| Formula | Space group | Case | Method | Result |
|---|---|---|---|---|
| K2(HCO3)F·H2O | P21/m | electrons | HSE06 + SOC | highest power factor over relaxation time (300 K) 3.2 ×10¹⁰ W/(m K² s); highest power factor over relaxation time (600 K) 9.1 ×10¹⁰ W/(m K² s); highest power factor over relaxation time (900 K) 17 ×10¹⁰ W/(m K² s) |
| Ag7CrF12 | #148 | - | hybrid DFT (HSE06) | computed band gap 0.0 eV |
| Ti5CoPd4 | #25 | - | DFT (r2SCAN) | electrons per atom (filled shells, Ti 3d) 2.8; band centre from the Fermi level (filled shells, Ti 3d) -1.86 eV; electrons per atom (filled shells, Co 3d) 7.8; band centre from the Fermi level (filled shells, Co 3d) -2.19 eV; electrons per atom (filled shells, Pd 4d) 9.2; band centre from the Fermi level (filled shells, Pd 4d) -3.98 eV |
| LaPtGa | #187 | - | DFT (r2SCAN) | absorption of a small sphere in water (400 to 700 nm) 23 μm²/μm³; absorption of a small sphere in water (700 to 1350 nm) 6.1 μm²/μm³ |